First-principles data

| Formula | Space group | System | Functional | Remark | Result |
|---|---|---|---|---|---|
| cubic HfPdPtAl intermetallic | F-43m | - | r2SCAN | - | position of the reflectivity dip 400 nm; dip reflectivity R_dip 27 % |
| tetragonal zinc indium tin phosphide ZnIn2SnP4 | I-42m | point defect Zr_In | r2SCAN with HSE06 band edges | further charges may be stable | number of singly occupied orbitals in the +1 charge state 0.00; number of singly occupied orbitals in the 0 charge state 1 |